crystal	space group	theory	cohesive energy by the RPA [eV per atom]
BaCdSn intermetallic	P6<sub>3</sub>/mmc	the RPA on formation and cohesion (on PBEsol's orbitals)	2.55